Simulation summary

HSE06 gives Mn4LiO8 [P2_12_12_1] a calculated band gap of 2.58 eV. r2SCAN predicts that Ba5OS4 [I4] has a shear modulus of 25 GPa and a Young's modulus of 63 GPa. r2SCAN predicts that the (110) surface of Mn15Ni16Bi [Fm-3m] has a surface energy of 1.75 J/m2. r2SCAN+rVV10 gives Tl2CeSnTe4 [P2/m] a band centre from the Fermi level (filled shells, Te 5p) of -1.97 eV. TM gives Cu3Au-type Ni3Pt a net moment of 0.64 μB/atom. Experimentally, it has a saturation moment per atom of 0.38 μB (Cu3Au type (L1_2), ordered, annealed, ordered; extrapolated to 0 K). r2SCAN shifted to the HSE06 gap gives BiKO2 [C2/c] a refractive index at long wavelengths of 2.03, an electronic permittivity of 4.11, a refractive index at 589 nm of 2.11, a birefringence at long wavelengths of 0.168, a birefringence at 589 nm of 0.198 and an onset of direct absorption at 1 per μm of 3.55 eV. r2SCAN predicts that SrLi2GeSe4 [I-42m] has an electron density of states mass of 0.40 m_e, an effective density of conduction states at 300 K of 6.4e+18 per cm³, a distance to the next conduction band of 2.31 eV, a hole mass of 0.73 m_e, a hole density of states mass of 0.73 m_e and an effective density of valence states at 300 K of 1.6e+19 per cm³. r2SCAN gives V3ZrC [Pnma] an energy of formation of -0.32 eV/atom. r2SCAN gives MgBiF5 [C2/c] a quadrupole coupling size (Mg) of 5.86 MHz and a highest NQR line (Mg) of 1.56 MHz. r2SCAN+rVV10 with HSE06 band edges gives Imm2 SrSi6N8(010) on P42/mnm TiO2(101), fit 3 a valence offset (film less substrate) of 1.22 eV and a conduction offset (film less substrate) of 2.29 eV. a search for hops corrected in HSE06 (with a learned potential, which alone relaxed some or all structures) gives Lu2UO6 [P-3m1] (ion: H, by: interstitial, directions: 1) a migration barrier for interstitial H along the easiest path, by HSE06 of 0.43 eV. r2SCAN+rVV10 gives C12H8ClNO5S [P-1] an electrons per atom (filled shells, N 2p) of 1.8, a band centre from the valence band top (filled shells, N 2p) of -7.81 eV, an electrons per atom (filled shells, S 3p) of 1.5, a band centre from the valence band top (filled shells, S 3p) of -7.48 eV, an electrons per atom (filled shells, Cl 3p) of 5.1 and a band centre from the valence band top (filled shells, Cl 3p) of -2.98 eV. r2SCAN predicts that Al2FeSe3S [P1] has a gap slope with pressure of -12.4 meV/GPa, a calculated gap slope with log volume of 0.54 eV, a calculated least direct gap slope with log volume of 0.35 eV, a log moment slope with log volume of 0.06 and a hydrostatic bulk modulus of 43.2 GPa. r2SCAN predicts that Zn5Rh6B [Immm] has an interband ε2 (0.5 eV) of 66, an interband ε2 (0.75 eV) of 34, an interband ε2 (1 eV) of 20, an interband ε2 (1.25 eV) of 14, an interband ε2 (1.5 eV) of 12 and an interband ε2 (2 eV) of 15. r2SCAN+U predicts that CoAgCaF6 [Cc] has an energy above hull of 69 meV/atom and a density of 4.14 g/cm³. r2SCAN+U predicts that MnCaP2O7 [P-1] (at T = 300 K) has a lattice thermal conductivity of 2.3 W/(m K), an isotopically pure lattice thermal conductivity of 2.4 W/(m K), a lattice thermal conductivity in 100 nm grains of 2.1 W/(m K), a lattice thermal diffusivity of 1.0 mm²/s, an isochoric heat capacity of 2.33 MJ/(m³ K) and a heat capacity weighted anharmonic linewidth percent of frequency of 2.9. r2SCAN predicts that Ca2Mg15In2 [R-3m] has an electrons per atom (filled shells, In 5s) of 1.6, a band centre from the Fermi level (filled shells, In 5s) of -5.42 eV, an electrons per atom (filled shells, In 5p) of 3.4 and a band centre from the Fermi level (filled shells, In 5p) of -2.43 eV. r2SCAN gives HfInNiS3 [P-1] a volume of 20.6 Å³/atom. r2SCAN+rVV10 predicts that Sn2InNaBr8 [P2/m] has an energy above hull of 48 meV/atom, a cohesive energy of 2.88 eV/atom, a density of 4.39 g/cm³ and a formation energy with spin-orbit coupling of -0.996 eV/atom. r2SCAN gives ZrAl6Lu17O36 [P1] a calculated band gap of 0.71 eV. HSE06 predicts that CrBaS3 [Cm] has a calculated band gap of 0.00 eV. r2SCAN gives Al2BaSi2O8 [P-3] a static permittivity of 7.3. As measured, Al2BaSi2O8 (celsian, C2/c) has a static permittivity of 6.5 (ceramic). r2SCAN gives NiSbF [Pmmn] a mean Bader charge (Ni) of 0.12 e, a mean Bader charge (Sb) of 0.60 e and a mean Bader charge (F) of -0.72 e. LDA gives MoW2Se4Te2 [P3m1] a hole mass (harmonic mean over directions) of 0.677 m_e.